First-principles data

According to r²SCAN+rVV10, hexagonal Ti2AlC (0001) on a rhombohedral Al2O3 (0001) substrate (remark: this method failed a lab check: work of separation) has an interface separation energy of 1.74 J m⁻².
At the r²SCAN+rVV10 level, hexagonal WN (10-10) on a monoclinic As2Te3 (100) substrate (remark: this method failed a lab check: work of separation) shows an interface separation energy of 0.27 J m⁻².